* triclinic C12H12Cl2CuN2O10 (space group P-1): r2SCAN+rVV10 V/N 10.1 Å³ per atom